Ca6ZrO8 (space group Fm-3m)
functional: Boltzmann equation in r²SCAN
wave-like tunneling fraction of the lattice thermal conductivity at 300 K calculated with r2SCAN: 6.00 %
max/min LTC anisotropy at 300 K (DFT-r2SCAN + BTE): 1.00
smallest principal value of the lattice thermal conductivity tensor at 300 K from the Boltzmann transport equation with r²SCAN: 7.47 W m⁻¹ K⁻¹
mean relative phonon linewidth at 300 K (r2SCAN): 1.9 %
lattice thermal conductivity (κxx + κyy + κzz)/3 at 300 K (r2SCAN, BTE): 7.47 W m⁻¹ K⁻¹